DFT results

| compound | symmetry | case | functional | remark | result |
|---|---|---|---|---|---|
| YGa2BO6 | C2/c | - | r2SCAN + spin-orbit coupling | - | valence spin splitting 0.00 meV; valence spin splitting coefficient α 0.00 eV Å; conduction spin splitting 0.00 meV; conduction spin splitting coefficient α 0.00 eV Å |
| Ca2O4Ti | Pnma, #62 | Li atom occupying a Ca lattice site, position 4a, x/a = 0, y/b = 0, z/c = 0 | DD-RSH-CAM | further charges may be stable | transition level above valence band (0/-1) 2.47 eV; transition level below conduction band (0/-1) 5.18 eV |